compound; space group; method; result
Mg6GeO8; Fm-3m; LDA+U; "conventional cell volume 573.1 Å³; number of atoms in the cell 60"
PbSi3C2Ge2; P3m1; GFN1-xTB (tight binding); "conventional cell volume 138.8 Å³; number of atoms in the cell 8"
Mg5SeTe4; I-4m2; GGA-PBEsol; "conventional cell volume 635.9 Å³; number of formula units Z 2"
TiMo2ZrSi4; Pmm2; GGA-PBEsol; conventional cell volume (8 atoms) 123.9 Å³